Calculated properties

With r2SCAN meta-GGA, we obtain for AlOF in Pnma a unit cell volume (Z = 4) of 120.8 Å³.

Calculations on La7Zn3 in C2/m with r2SCAN meta-GGA yield a unit cell volume (20 atoms) of 607.6 Å³.

Calculations on Sc2YCaSi2S2 in Pmmn with r2SCAN meta-GGA yield a unit-cell volume of 319.5 Å³ and a number of formula units Z of 2.

With r2SCAN meta-GGA, we obtain for Mg2CaN2 in P-3m1 a volume of the conventional unit cell of 65.35 Å³ and a number of atoms in the cell of 5.